DFT results

Crystal  Symmetry  Functional  Result
SrTeSe2  #6  HSE06 + SOC  intrinsic conductivity per unit relaxation time (σ/τ) at T = 600 K 0.0017 ×10¹⁸ per Ω m s; intrinsic conductivity per unit relaxation time (σ/τ) at T = 900 K 0.044 ×10¹⁸ per Ω m s
YMg2Pt2  #36  r2SCAN  volume-specific absorption cross-section σ_abs/V of a small sphere in H₂O (400–700 nm) 23 μm²/μm³; volume-specific absorption cross-section σ_abs/V of a small sphere in H₂O (700–1350 nm) 4.6 μm²/μm³
Ti3SiC2 on α-Ga2O3(0001)  -  r2SCAN  specific interface energy γi -3.39 J m-2
BaHOBr  #186  MACE-MPA-0 (machine-learned potential)  ΔHf -2.17 eV/atom